DFT results

VPd2Pt (P4/mmm), -2.4% biaxial strain in the (100) plane, other dimensions held
functional: PBEsol+DMFT
max. long-lived d moment (PM state): 1.341 Bohr magnetons
largest unscreened (instantaneous) d-shell local moment: 2.225 Bohr magnetons
mass enhancement m*/m: 2.139

RuLaBa2O6 (R-3, No. 148), +1.5% equibiaxial strain in (0001)
functional: PBEsol+DMFT
remark: not the ground state
max. long-lived d moment (PM state): 2.394 Bohr magnetons
largest unscreened (instantaneous) d-shell local moment: 2.705 Bohr magnetons

Ba2CuO2ClBr (Fmm2)
functional: PBEsol+DMFT
max. long-lived d moment (PM state): 0.833 Bohr magnetons
largest unscreened (instantaneous) d-shell local moment: 0.931 Bohr magnetons

RuMgLi2O4 (P2/m, No. 10)
functional: PBEsol+DMFT
max. long-lived d moment (PM state): 1.683 Bohr magnetons
largest unscreened (instantaneous) d-shell local moment: 2.036 Bohr magnetons

TiP (Fm-3m)
functional: PBEsol+DMFT
max. long-lived d moment (PM state): 0.129 Bohr magnetons
largest unscreened (instantaneous) d-shell local moment: 1.606 Bohr magnetons
mass enhancement m*/m: 1.175

RhTi (P4/mmm, No. 123)
functional: PBEsol+DMFT
max. long-lived d moment (PM state): 0.199 Bohr magnetons
largest unscreened (instantaneous) d-shell local moment: 1.589 Bohr magnetons
mass enhancement m*/m: 1.198

CuAgIrBr6 (R3), -1.2% biaxial strain in the (0001) plane
functional: PBEsol+DMFT
max. long-lived d moment (PM state): 0.000 Bohr magnetons
largest unscreened (instantaneous) d-shell local moment: 0.091 Bohr magnetons
mass enhancement m*/m: 1.000

CuScCa2O6 (Fm-3m, No. 225)
functional: PBEsol+DMFT
max. long-lived d moment (PM state): 0.000 Bohr magnetons
largest unscreened (instantaneous) d-shell local moment: 0.993 Bohr magnetons